Calculated properties

Formula, Symmetry, Method, Result
La4P3O4, Amm2, r2SCAN, stiffness coefficient c11 131 GPa; stiffness coefficient c12 38.2 GPa; stiffness coefficient c13 38.5 GPa; stiffness coefficient c22 157 GPa; stiffness coefficient c23 52.5 GPa; stiffness coefficient c33 109 GPa
NdFe4B4, P4_2/n, r2SCAN, ΔEf -0.3 eV atom⁻¹
CsFe2Se3, Cmcm, r2SCAN+rVV10, total magnetic moment per atom 0.0 μB/atom
Ti2Zn2In, Cmmm, r2SCAN, absolute value of the nuclear quadrupole coupling constant of zinc 11.2 MHz; highest ν_NQR(Zn) 3.11 MHz; In-site Vzz -9.20 ×10²¹ V/m²; η of the EFG at In 0.99; absolute value of the nuclear quadrupole coupling constant of indium 172 MHz; highest ν_NQR(In) 26.2 MHz